We ran PET-OMat-S (machine-learned potential) on SrMgCo2Si2 (P-3m1) and found that its volume of the conventional unit cell is 104.6 Å³ and its number of formula units Z is 1.

When Sc₂Si₂O₇ (P1̄, No. 2) is calculated with r²SCAN, the volume of the unit cell (Z = 4) is 513.0 Å³ and the volume per atom is 11.66 Å³.